First-principles data

Ag4PbMg7Ga4Se16 (P1) was studied in HSEsol, where its unit-cell volume (32 atoms) equals 813.1 Å³ and its volume per atom equals 25.41 Å³. Within r2SCAN meta-GGA, Hf₃TiO₈ (P-43m) is found to have a unit-cell volume of 127.2 Å³ and a number of formula units Z of 1. RbLaFe₄As₄ (P4/mmm) was studied in r2SCAN meta-GGA, where its unit-cell volume (Z = 1) equals 208.7 Å³. Within DFT (PBE), Li2AgAl (Fm-3m) is found to have a unit-cell volume (Z = 4) of 248.6 Å³. Sr2BiTaO6 (C2/m) was studied in MACE-MPA-0+D3(BJ) (machine-learned potential), where its unit-cell volume (20 atoms) equals 299.4 Å³. Ca₁₅Mg₆Sb₄As₂S₁₂ (C2/m) was studied in r2SCAN+rVV10, where its unit-cell volume (Z = 2) equals 1930 Å³ and its volume per atom equals 24.74 Å³. Within DFT-LDA, Ge₅Si (P-3m1) is found to have a unit-cell volume (Z = 2) of 264.7 Å³. ScV5Ge5 (C2/m) was studied in r2SCAN meta-GGA, where its unit-cell volume equals 654.3 Å³, its number of formula units Z equals 4 and its volume per atom equals 14.87 Å³.